Crystal  Symmetry  Method  Result
TaCaSr2O6  P2_1/c  r²SCAN  resistivity × MFP, worst axis 143 ×10⁻¹⁶ Ω m²; current spin polarization -100 %
AuRh3Zr4  Imm2  r²SCAN  resistivity × MFP, worst axis 17.6 ×10⁻¹⁶ Ω m²
Sn3InAu2  Ibam  r²SCAN  resistivity × MFP, worst axis 15.7 ×10⁻¹⁶ Ω m²
PtMg8Ge2  C2/m  r²SCAN  resistivity × MFP, worst axis 37.9 ×10⁻¹⁶ Ω m²
Ir6MgP4  P-6m2  r²SCAN  resistivity × MFP, worst axis 23.6 ×10⁻¹⁶ Ω m²
Au4Ag3Mg2  C2/m  r²SCAN  resistivity × MFP, worst axis 12.7 ×10⁻¹⁶ Ω m²
SnLa5Si2  I4/mcm  r²SCAN  resistivity × MFP, worst axis 49.8 ×10⁻¹⁶ Ω m²; current spin polarization 24 %
Al2Zn3  R-3m  r²SCAN  resistivity × MFP, worst axis 7.75 ×10⁻¹⁶ Ω m²
orthorhombic MnCoSi  Pnma  r²SCAN  resistivity × MFP, worst axis 35.0 ×10⁻¹⁶ Ω m²; current spin polarization 88 %
Ag2CeGe2  I4/mmm  r²SCAN  resistivity × MFP, worst axis 24.8 ×10⁻¹⁶ Ω m²; current spin polarization -18 %
Ru3Zn  P-6m2  r²SCAN  resistivity × MFP, worst axis 22.4 ×10⁻¹⁶ Ω m²
LaN2  C2/c  r²SCAN  resistivity × MFP, worst axis 30.6 ×10⁻¹⁶ Ω m²
CoMo3B3  Cmcm  r²SCAN  resistivity × MFP, worst axis 22.1 ×10⁻¹⁶ Ω m²
Y3Pt4Al4  Immm  r²SCAN  resistivity × MFP, worst axis 22.8 ×10⁻¹⁶ Ω m²
Al5Au2Ca  Immm  r²SCAN  resistivity × MFP, worst axis 21.4 ×10⁻¹⁶ Ω m²
AlMn6ScGe5  P-6m2  r²SCAN  resistivity × MFP, worst axis 59.5 ×10⁻¹⁶ Ω m²